First-principles data

[r²SCAN+rVV10] (1-10)-oriented NaP15 surface in No. 2, outermost layer half a plane of Na, subsurface P: calculated band gap at the surface = 1.53 eV
[r²SCAN+U] (10-12)-oriented BiCoSeO6 surface in No. 163, outermost layer 3 O, subsurface O: calculated band gap at the surface = 1.63 eV
[r²SCAN+rVV10] (001)-oriented BeSnSb2 surface in No. 122, outermost layer half a plane of Sb, subsurface BeSn: calculated band gap at the surface = 0.23 eV
[r2SCAN] (001)-oriented Na3In(PO4)2 surface in No. 12, outermost layer half a plane of Na, subsurface O: calculated band gap at the surface = 4.24 eV